Computed values

rhombohedral ordered Mg0.5Hg0.5Se [No. 160]; HSE06+SOC; undoped electrical conductivity over relaxation time along the a axis at 600 K 0.00024 ×10¹⁸ per Ω m s; undoped electrical conductivity over relaxation time along the a axis at 900 K 0.012 ×10¹⁸ per Ω m s; conductivity-to-relaxation-time ratio (undoped, c direction, 600 K) 0.00014 ×10¹⁸ per Ω m s; conductivity-to-relaxation-time ratio (undoped, c direction, 900 K) 0.0070 ×10¹⁸ per Ω m s
orthorhombic Ni3RhIr2 [No. 70]; DFT (r2SCAN); average atomic basin volume of nickel from Bader analysis 9.8 Å³; average atomic basin volume of rhodium from Bader analysis 13.6 Å³; average atomic basin volume of iridium from Bader analysis 15.4 Å³
monoclinic ZnAu2F8 [No. 14], point defect Ag_Zn, site fraction 1/4; DFT (r2SCAN); cell length a 5.562 Å; lattice constant b 5.472 Å; unit cell dimension c 10.97 Å; mean distance between the dopant and its 6 nearest neighbours 2.232 Å; relative change in volume per atom 1.626 %
tetragonal Hf4CuAl [No. 123], in the Ti4CuAl lattice; r2SCAN-L; near-Fermi-level density of states (DOS, window half-width ≈ 0.2 eV) 0.704 states/eV per atom
full-Heusler Pd2MnSn; optB88-vdW; magnetic moment per atom 1.04 μB/atom [expt.: saturation moment per atom 1.06 μB (L21, spontaneous magnetisation at 4.2 or 5 K)]
PtPdTe4, (110)-oriented slab, roughly 12 angstroms thick, using the ordered phase's crystallographic axes, outermost tellurium atoms replaced by selenium; DFT (r2SCAN); workfunction 4.89 eV
GaZr4N3 [P63/mmc]; DFT (r2SCAN); real part ε_1 of the complex permittivity for 633 nm light -6.5; ε″(633 nm) 26
PtSeS [R-3m]; r2SCAN+rVV10 shifted to the HSE06 gap; refractive index in the long-wavelength limit 3.70; ε_∞ 13.7; n(589 nm) 4.87; zero-frequency electronic birefringence Δn(0) 0.559; birefringence (λ = 589 nm) 1.223; absorption threshold for vertical transitions at α = 1 μm⁻¹ 1.53 eV
cubic ZrN(100) on top of orthorhombic Bi2TeO6(010); r2SCAN+rVV10 (remark: this method failed a lab check: work of separation); ideal work of separation (W_sep) 3.06 J/m2
wurtzite MnO; r2SCAN+U; d_NN(Mn–O) 2.05 Å
tetragonal GeSi5C6 [No. 115], in the SnSi5C6 lattice; GFN1-xTB (tight binding); elastic stiffness coefficient c33 313.7 GPa; elastic stiffness coefficient c44 165.9 GPa; Poisson's ratio (Voigt–Reuss–Hill average) 0.216; longitudinal sound velocity v_l (polycrystalline) 10.31 km s⁻¹; polycrystalline transverse sound velocity 6.208 km s⁻¹; Debye temperature (elastic) 903.1 K
D023-ZrGa3; DFT (r2SCAN); interband ε_2 at 3 eV 26; interband ε_2 at 5 eV 13
monoclinic C10H13N3O7 [No. 4]; r2SCAN+rVV10; m_e* 15.00 mₑ
triclinic Sc2S3 [No. 2], point defect Zr_Sc, site multiplicity 2, Wyckoff letter i, coordinates 0.33, 0.84, 0.48; hybrid DFT (HSE06) (remark: further charges may be stable); ε(+1/0) − E_v 2.01 eV; E_c − ε(+1/0) 0.22 eV
orthorhombic Y3InS6 [No. 58], at 600 kelvin; DFT (r2SCAN); percentage ratio of third-order to harmonic forces under classical thermal sampling 23; 100 × τ_4ph⁻¹/τ_total⁻¹ for heat-carrying modes 16; percentage of κ_lat carried by phonon coherences 44
triclinic ordered Hf0.875Ti0.125O2 [No. 1], point defect F_O, 1a site at x = 0.35, y = 0.71, z = 0.39, growth conditions giving the lowest defect formation energy; r2SCAN with HSE06 band edges (remark: further charges may be stable); ΔE_f(q = +1) with the Fermi energy at the VBM -3.34 eV
orthorhombic SrCaSn [No. 62]; r2SCAN+rVV10; maximum directional lattice thermal conductivity at room temperature from the Boltzmann transport equation with r2SCAN 2.44 W/(m K)
cubic Sc12Co6Si [No. 204]; DFT (r2SCAN); electric field gradient V_zz at Sc -2.29 ×10²¹ V/m²; Sc-site field-gradient asymmetry parameter 0.31; modulus of the scandium nuclear quadrupole coupling e²Qq/h 12.2 MHz; max. NQR freq. (Sc) 2.59 MHz; electric field gradient V_zz at Co 5.97 ×10²¹ V/m²; Co-site field-gradient asymmetry parameter 0.63
a-C0.5H0.5 (mass density 1.538 g cm⁻³); r2SCAN+rVV10 (remark: a learned potential made the glass); Young's modulus (Y) 57.616 GPa; mean coordination 3.395; mean nearest-neighbour bond distance 1.477 Å; formation energy E_f 0.067 eV/atom; hydrostatic pressure 4.127 GPa
orthorhombic AlTi2V2S8 [No. 44]; DFT (r2SCAN); modulus of the titanium nuclear quadrupole coupling e²Qq/h 12.3 MHz; max. NQR freq. (Ti) 2.58 MHz; electric field gradient V_zz at V -2.65 ×10²¹ V/m²; V-site field-gradient asymmetry parameter 0.71; modulus of the vanadium nuclear quadrupole coupling e²Qq/h 3.33 MHz; max. NQR freq. (V) 0.675 MHz
hexagonal Sc5Sb [No. 189]; DFT (r2SCAN); nearest-neighbour Sc–Sc distance 3.05 Å; d_NN(Sc–Sb) 3.12 Å
BiGa2AlSe6 [C2/c], at 300 K; r2SCAN+rVV10; phonon thermal conductivity along the a axis 0.67 W/(m K); LTC along the b-axis 0.92 W/(m K); c-axis phonon thermal conductivity k_ph 1.4 W/(m K)
monoclinic La2Si2O7 [No. 12], electrons in the conduction band; r2SCAN+SOC; Seebeck coefficient (1e+18 cm⁻³ doping, 600 K) -546 μV/K; Seebeck coefficient (1e+19 cm⁻³ doping, 600 K) -349 μV/K; Seebeck coefficient (1e+20 cm⁻³ doping, 600 K) -169 μV/K; Seebeck coefficient (1e+21 cm⁻³ doping, 600 K) -65 μV/K
Sr2BiF8 [Immm]; DFT (r2SCAN); N(E_F) 0.26 per eV per atom
orthorhombic TaVFe [No. 74]; DFT (r2SCAN); calculated band gap including spin-orbit coupling 0.00 eV
rhombohedral BaTa2O3(PO4)2 [No. 166], (11-20) facet, a half-occupied layer of O termination above BaTa2O5P2, from the bulk band edges; hybrid DFT (HSE06); surface electron affinity χ 3.26 eV
MnSnTeO6 [P-31c]; r2SCAN+U; ΔE_f -1.64 eV/atom
orthorhombic CaNb2O4 [No. 57]; r2SCAN+SOC; Seebeck coefficient S_a of the undoped material at 900 K 455 μV/K; undoped c-axis Seebeck coefficient at 900 K 389 μV/K
monoclinic HfO2 [P21/c], Ba on Hf's site next to Ta on Hf's site; DFT (r2SCAN); ε(-1/-2) − E_v 4.23 eV; ε(-2/-3) − E_v 4.74 eV
alpha-eucryptite (LiAlSiO4) [No. 146]; r2SCAN+SOC; E_g (r2SCAN+SOC) 5.88 eV
MgO, interstitial boron diffusion, -1 charge state, unpaired electrons: 2; DFT (r2SCAN) (remark: this method missed its lab check); barrier to long-range migration in 3D 3.04 eV
Y2Ru3Ge5 [Ibam]; r2SCAN+SOC (remark: The undoped crystal's own electrons and holes change the coefficient by 10 μV/K or more up to 10²⁰ per cm³ at 300 K, up to 10²¹ at 600 K and up to 10²¹ at 900 K, and the second set's often at heavier doping and lower temperature too. Those values hang on the overlap, and on giving electrons and holes the same relaxation time. HSE06 gives these bands no gap); Seebeck coefficient S_a of the undoped material at room temperature 4 μV/K; Seebeck coefficient S_a of the undoped material at 600 K 10 μV/K; Seebeck coefficient S_a of the undoped material at 900 K 15 μV/K; Seebeck coefficient along b at zero doping and T = 300 K -10 μV/K; Seebeck coefficient along b at zero doping and T = 600 K 3 μV/K; Seebeck coefficient along b at zero doping and T = 900 K 5 μV/K